Calculated properties

- AgAu6Ga2 (Amm2): r2SCAN meta-GGA ⟨q_Bader⟩(Ag) 0.23 e, ⟨q_Bader⟩(Au) -0.24 e, ⟨q_Bader⟩(Ga) 0.61 e
- potassium thallium cobalt chloride (KTlCoCl4) (P2_1/m): r2SCAN+U+rVV10 energy above the convex hull 16 meV atom⁻¹, calculated density 3.81 g/cm^3, SOC-corrected formation energy -1.400 eV per atom
- LiICl2 (P6_3/mmc): r2SCAN meta-GGA (remark: doubtful) static relative permittivity 14
- α-silver gallium oxide: r2SCAN meta-GGA static relative permittivity 11
- Ir2ZnB2 (I4/mmm), (103) surface, ending in B over Ir: r2SCAN meta-GGA WF 4.4 eV
- ZrTiAsP (P63mc): r2SCAN meta-GGA interband ε2 averaged over 800–2500 nm 34
- RhPdIn2 intermetallic (P4/mmm), initial space group P4/mmm, form 1: vdW-DF-cx electronic density of states near the Fermi level (within about 0.4 eV) 0.457 states/eV per atom
- sodium chromium chloride (Na3CrCl6) (P-31c): r2SCAN+U electron effective mass m* 8.50 mₑ
- cerium indium gallium iodide (CeIn2GaI6) (R3): r2SCAN+U volume 46 Å^3/atom
- Tl5AsS4Cl2 (Amm2): r2SCAN+rVV10 calculated Eg (direct) 1.59 eV, calculated band gap in the presence of spin-orbit coupling 1.40 eV
- Ca4Ag3Ga intermetallic (P4/mmm): r2SCAN meta-GGA optical dielectric constant (real part, 633 nm) -8.8, imaginary part of the dielectric function at 633 nm 7.4
- Na2HBO2 (Cmcm): r2SCAN meta-GGA electron effective mass m* 1.10 mₑ
- calcium antimonide (Ca2Sb3) (Pnna): r2SCAN+rVV10 ⟨q_Bader⟩(Ca) 1.40 e, ⟨q_Bader⟩(Sb) -0.93 e
- ZnSc2O4 spinel: r2SCAN meta-GGA mean energy of the longitudinal polar phonons 79 meV
- LaMo2O7F (P2/c): r2SCAN meta-GGA electric field gradient (EFG) Vzz at lanthanum nuclei -5.36 ×10²¹ V/m², electric field gradient asymmetry η at the lanthanum nucleus 0.82, La quadrupolar coupling constant CQ (absolute value) 26.7 MHz, position of the highest-frequency peak in the lanthanum NQR spectrum 5.31 MHz, electric field gradient (EFG) Vzz at molybdenum nuclei 12.1 ×10²¹ V/m², electric field gradient asymmetry η at the molybdenum nucleus 0.39
- tantalum tungsten boride (Ta2WB6) (R-3m): WC calculated Eg 0.0 eV